Mg2Pd3As (R-3m, #166) was studied in HSE06, where its unit-cell volume (hexagonal axes) equals 300.2 Å³ and its number of formula units Z equals 3.
Within PBEsol, Ga6AlP2As5 (Cm, #8) is found to have a unit-cell volume of 624.2 Å³ and a number of formula units Z of 2.
yttrium hexaboride (Pm-3m, #221) was studied in rev-vdW-DF2, where its unit-cell volume (7 atoms) equals 68.25 Å³ and its volume per atom equals 9.750 Å³.
Fe2PdPtNi4B4 (Amm2, #38) was studied in PET-OMat-S (machine-learned potential), where its unit-cell volume (Z = 2) equals 234.2 Å³ and its volume per atom equals 9.760 Å³.